DFT results

Within r2SCAN, Sc6ZnCd4Si [Amm2] is found to have a unit cell volume (Z = 2) of 492.8 Å³. Within r²SCAN+rVV10, AuBiBr6 [C2/c, monoclinic] is found to have a unit cell volume of 991.0 Å³, a number of atoms in the cell of 32 and a volume per atom of 30.97 Å³.